DFT results

formula	space group	case	functional	remark	calculated E_g (optical) [eV]
orthorhombic Er2Ba3P4S16	Pbcn	on the r2SCAN structure	G0W0 and the Bethe-Salpeter equation, for the lowest exciton, which may be dark or indirect	4f levels left out	3.77